First-principles data

r2SCAN predicts that tetragonal CuMnTi2 in P4/mmm, No. 123 has a Ti local moment of -0.88 μ_B, a Mn local moment of 2.62 μ_B and a Cu local moment of -0.09 μ_B. r2SCAN gives tetragonal PdNi2Ti3 in P4/mmm, No. 123 a CIELAB lightness L* of 71, an a* value of 3, a b* value of -3 and a C*ab of 4. LDA predicts that orthorhombic SnAu2BaSe4 in I222, No. 23 (remark: doubtful: it includes the strain energy of another functional's geometry) has a formation energy per atom of -0.6 eV atom⁻¹. r2SCAN gives Fe3Rh4In in P4/mmm a nearest-neighbour Fe–Rh distance of 2.59 Å and a nearest-neighbour Rh–In distance of 2.70 Å.